Compound & Space group & System & Functional & Remark & Result & observed \\
\hline
Mg2MnGa3 & Cmcm & double counting: following, kelvin: 600 & r2SCAN+DMFT at 600 K & - & magnetic ions' share of the states at the poorer edge of the gap by DMFT, taken as 0 if there is no gap or a wide band sets it 0.00 % & - \\
Fe5Si2B & I4/mcm & - & r²SCAN & - & mean Bader charge (Fe) 0.17 e; mean Bader charge (Si) -0.12 e; mean Bader charge (B) -0.61 e & - \\
Ga1 Mn2 & I4/mmm, no. 139 & - & r²SCAN & - & net moment 0.00 μB per atom & Ga1 Mn2 (D022, I4/mmm): saturation moment per atom = 0.47 μB \\
ZrNiIr & Imma & - & r²SCAN & metallic, and in good metals electrons carry most of the heat & bulk over shear modulus 2.31; longitudinal sound speed 5.33 km/s; transverse sound speed 2.79 km/s; mean sound speed 3.13 km/s; Debye temperature 375 K; minimum lattice thermal conductivity 0.99 W/(m K) & - \\
Ba2HfTiO6 & P4mm & - & r²SCAN & - & largest shear thickness coupling k2 1.9 %; largest clamped film e31f 0.59 C/m²; largest harvesting figure 1.5 GPa & - \\
Cd1 Cl6 Cs2 Mn1 & Fm-3m, no. 225 & - & r2SCAN+U+rVV10 & - & theoretical least direct gap 2.64 eV & - \\
Al1 In1 Pd2 Ta2 & P-4m2, no. 115 & - & LDA & - & lowest optical phonon at the zone centre (negative if imaginary) 110.4 cm⁻¹ & - \\
Cu1 Sn4 Ti1 & P4/mcc, no. 124 & - & PBEsol & - & volume 20.5 Å³ per atom & - \\